{"formula": "orthorhombic LaY2PdPt2Sn3", "sg": "Amm2", "xc": "r²SCAN", "5p-projected local density of states at the Fermi level per eV per tin atom": 0.20}
{"formula": "monoclinic osmium diselenide", "sg": "C2/m", "xc": "r2SCAN+rVV10 shifted to the HSE06 gap", "RI (long-wavelength limit)": 3.66, "electronic dielectric constant": 13.4, "refractive index at a wavelength of 589 nm": 4.27, "birefringence in the long-wavelength limit": 0.759, "birefringence (λ = 589 nm)": 1.551, "energy at which direct absorption first reaches 1 per micrometre [eV]": 1.31}
{"formula": "trigonal ScMg3Cu8", "sg": "P3m1", "xc": "r²SCAN", "Drude plasma energy ħΩ_p [eV]": 4.71, "vF,rms [×10⁵ m/s]": 4.83, "ρ·λ [×10⁻¹⁶ Ω m²]": 12.3, "ωp,min [eV]": 3.66, "ωp,max [eV]": 5.16, "resistivity–mean free path product along the best axis [×10⁻¹⁶ Ω m²]": 10.3}
{"formula": "monoclinic SrCdTi2O6", "sg": "C2/c", "xc": "r²SCAN", "Cd 4d PDOS per atom integrated over occupied states": 9.9, "occupied Cd 4d band center relative to the valence band maximum [eV]": -6.36, "Ti 3d PDOS per atom integrated over occupied states": 2.0, "occupied Ti 3d band center relative to the valence band maximum [eV]": -2.64, "O 2p PDOS per atom integrated over occupied states": 5.0, "occupied O 2p band center relative to the valence band maximum [eV]": -1.85}
{"formula": "trigonal Na2FeO2", "sg": "P-3m1", "xc": "PBEsol+SOC", "remark": "not the ground state", "magnetic moment per atom [μ_B/atom]": 0.93}
{"formula": "rhombohedral silicon monotelluride (11-20)", "sg": "R3m", "xc": "r2SCAN+rVV10", "surface energy per unit area [J m⁻²]": 0.47}
{"formula": "tetragonal UNiSb2", "sg": "P4/nmm", "xc": "HISS", "remark": "not the ground state", "magnetic moment per atom [μ_B/atom]": 0.45}
{"formula": "orthorhombic Y4Ni3Pd", "sg": "Pmm2", "xc": "r²SCAN", "interband imaginary permittivity ε″ at 3 eV": 11, "interband imaginary permittivity ε″ at 5 eV": 5.5}
{"formula": "monoclinic MoRu2", "sg": "C2/m", "xc": "r²SCAN", "worst-axis resistivity scaling figure of merit ρ0 × λ [×10⁻¹⁶ Ω m²]": 10.3}
{"formula": "HfRh3Ge2", "sg": "P63/mmc", "case": "neutral Rh interstitial, 36-atom cell, from the pure elements", "xc": "HSE06", "remark": "doubtful: it includes the strain energy of another functional's geometry", "E_f [eV]": 1.49}
{"formula": "monoclinic lanthanum orthoborate", "xc": "r²SCAN", "average Bader volume per La atom [Å³]": 18.1, "average Bader volume per B atom [Å³]": 1.7, "average Bader volume per O atom [Å³]": 14.9}
{"formula": "tetragonal NdScSb", "sg": "I4/mmm", "xc": "r2SCAN+rVV10", "largest sphere-integrated spin magnetic moment (4f moments omitted) [μB]": 0.52}
{"formula": "anatase TiO2", "sg": "I41/amd", "case": "F on O's site next to N on O's site", "xc": "r²SCAN", "remark": "F_O–N_O(+6) has rearranged away from the named sites; F_O–N_O(+6) may not be converged", "metastable (+7/+6) thermodynamic transition level above the valence band edge [eV]": -0.27, "metastable (+6/+5) thermodynamic transition level above the valence band edge [eV]": 1.36}
{"formula": "rhombohedral Ca3Fe2(SeO3)6", "sg": "R-3c", "xc": "r2SCAN+U", "volume [Å^3/atom]": 14.2}
{"formula": "orthorhombic Hf2ZrRhAu2Al3", "sg": "Amm2", "xc": "r²SCAN", "Drude plasma energy ħΩ_p [eV]": 2.94, "vF,rms [×10⁵ m/s]": 3.92, "ρ·λ [×10⁻¹⁶ Ω m²]": 24.9, "ωp,min [eV]": 2.15, "ωp,max [eV]": 4.04, "resistivity–mean free path product along the best axis [×10⁻¹⁶ Ω m²]": 12.4}
{"formula": "rhombohedral Rh3Zn4", "sg": "R-3", "xc": "r²SCAN", "calculated E_gap [eV]": 0.00}
{"formula": "monoclinic TeSe5", "sg": "C2", "xc": "r2SCAN and r2SCAN+rVV10", "remark": "signs depend on the cell's orientation", "linear EO (Pockels) coefficient r22 [pm/V]": -15.8, "linear EO (Pockels) coefficient r61 [pm/V]": 9.40, "linear EO (Pockels) coefficient r12 [pm/V]": 8.56, "linear EO (Pockels) coefficient r63 [pm/V]": 2.04, "linear EO (Pockels) coefficient r32 [pm/V]": -1.17, "linear EO (Pockels) coefficient r43 [pm/V]": -1.05}
{"formula": "trigonal KAgAl2Br8", "sg": "P-3", "xc": "r2SCAN+rVV10", "VB1–VB2 splitting [eV]": 0.00}
{"formula": "Na3Cd2SbO6", "sg": "C2/m", "xc": "r²SCAN", "average vibrational frequency of the sodium atoms [cm⁻¹]": 201, "average vibrational frequency of the cadmium atoms [cm⁻¹]": 136, "average vibrational frequency of the antimony atoms [cm⁻¹]": 228, "average vibrational frequency of the oxygen atoms [cm⁻¹]": 406}
{"formula": "L12 Cu3Al", "sg": "Pm-3m", "case": "(110) surface, ending in half a plane of CuAl over 2 Cu", "xc": "r²SCAN", "WF [eV]": 4.59}
{"formula": "LiZn2AlO4", "sg": "I-42m", "xc": "rigid-ion Morse (force field)", "C44 [GPa]": 72.47, "νH": 0.373, "longitudinal wave velocity of the polycrystalline aggregate [km s⁻¹]": 6.617, "shear sound speed (polycrystalline) [km s⁻¹]": 2.976, "elastic-constant Debye temperature TD [K]": 452.4}
{"formula": "SrZnNiF6", "sg": "P-31c", "xc": "r2SCAN+U and HSE06", "wavenumber ν̃ of the most intense IR line [cm⁻¹]": 347, "intensity of the strongest IR band [km/mol]": 952, "total integrated IR intensity [km/mol]": 1847, "maximum polar-mode LO frequency ωLO [cm⁻¹]": 488}
{"formula": "trigonal Co2Ga3", "sg": "P-3m1", "xc": "r²SCAN", "ρ_calc [g/cm³]": 8.07, "formation energy with respect to competing phases [meV/atom]": 33, "cohesive energy per atom [eV atom⁻¹]": 3.74, "N(EF) [per eV per atom]": 0.62}
{"formula": "monoclinic C3H11AlOSi", "sg": "C2/c", "case": "conduction-band electrons", "xc": "HSE06 with spin–orbit coupling", "thermopower S with 1e+18 carriers/cm³ at 900 K [uV/K]": -647, "thermopower S with 1e+19 carriers/cm³ at 900 K [uV/K]": -448, "thermopower S with 1e+20 carriers/cm³ at 900 K [uV/K]": -253, "thermopower S with 1e+21 carriers/cm³ at 900 K [uV/K]": -71}
{"formula": "hexagonal Hf6PtAl2", "sg": "P-62m", "case": "-3% biaxial strain in (11-20), no Poisson relaxation", "xc": "GGA-PBEsol", "lowest Γ-point phonon frequency excluding acoustic modes (imaginary reported as negative) [cm⁻¹]": 82.75}
{"formula": "BaTa6O16", "sg": "Amm2", "xc": "r²SCAN", "Ba 5p PDOS per atom integrated over occupied states": 5.9, "occupied Ba 5p band center relative to the valence band maximum [eV]": -10.74, "Ta 5d PDOS per atom integrated over occupied states": 2.3, "occupied Ta 5d band center relative to the valence band maximum [eV]": -4.19, "O 2p PDOS per atom integrated over occupied states": 4.9, "occupied O 2p band center relative to the valence band maximum [eV]": -2.84}
{"formula": "TaAu", "sg": "P4/mmm", "xc": "GGA-PBEsol", "volume [Å^3/atom]": 17.0}
{"formula": "orthorhombic La2CuAs3O", "sg": "Pnma", "xc": "r²SCAN", "Vzz(Cu) [×10²¹ V/m²]": 0.68, "EFG asymmetry parameter η at the Cu site": 0.42, "size of the Cu NMR quadrupolar coupling CQ [MHz]": 3.61, "Cu NQR frequency ν_NQR (highest line) [MHz]": 1.86, "Vzz(O) [×10²¹ V/m²]": 0.78, "EFG asymmetry parameter η at the O site": 0.08}
{"formula": "Sr2Pt7AlP3", "sg": "I-4m2", "xc": "r²SCAN", "unscreened Drude plasma energy [eV]": 2.41, "minimum Drude plasma frequency over polarization directions [eV]": 0.77, "lowest bulk plasmon energy [eV]": 15.72, "−ε′/ε″ (633 nm)": 0.04, "fraction of incident sunlight absorbed by an opaque specimen [%]": 45, "visible light transmittance of a 10 nm film [%]": 27}
{"formula": "Pt3SSe2Te3", "sg": "P3m1", "case": "+1% uniaxial strain along [1-100]", "xc": "rVV10", "DOS near EF (about ±0.2 eV) [states/eV per atom]": 0.355, "energy relative to the unstrained structure [meV/atom]": 0.720, "uniaxial stress (tension positive) [GPa]": 0.984}
{"formula": "GeSe0.938Te0.062", "sg": "Pnma", "case": "random mixed crystal", "xc": "HSE06", "calculated Eg (with SOC) [eV]": 1.28}
{"formula": "Hf2GaAl3", "sg": "R-3m", "xc": "r²SCAN", "remark": "without LO-TO splitting", "maximum zone-center phonon frequency (no LO-TO splitting) [cm⁻¹]": 485}